Calculated properties

Q: What does DFT-r2SCAN give for cristobalite-type boron phosphate?
A: The volume of the unit cell is 126.3 Å³, the number of formula units Z is 2 and the volume per atom is 10.53 Å³.

Q: What does GFN1-xTB (tight binding) give for ordered PbS0.25Te0.25Se0.5 (P4/mmm)?
A: The unit cell volume (8 atoms) is 211.1 Å³.

Task: estimate the DFT-PBEsol result for AgAu4Sn (F-43m).
Answer: cell volume 459.6 Å³ and number of formula units Z 4

Task: estimate the r²SCAN+rVV10 result for K3Tl3MgBr8 (R-3m).
Answer: cell volume V (hexagonal axes) 1644 Å³, number of atoms in the cell 45 and volume per atom 36.54 Å³

Task: estimate the vdW-DF3-opt1 result for Sc4CuAuAg6 (I4mm).
Answer: unit cell volume 425.0 Å³ and number of atoms in the cell 24

Q: What does DFT-HSE06 give for Zn4SeSTe2 (Aem2)?
A: The unit-cell volume is 800.0 Å³ and the number of formula units Z is 4.

Q: What does DFT-r2SCAN give for Sr2CaTi3Pd6Sb6 (P-3m1)?
A: The unit cell volume (Z = 1) is 395.1 Å³ and the volume per atom is 21.95 Å³.

Task: estimate the DFT-PBE result for YFe(BO3)2 (R-3).
Answer: unit cell volume (hexagonal axes, Z = 3) 319.2 Å³ and volume per atom 10.64 Å³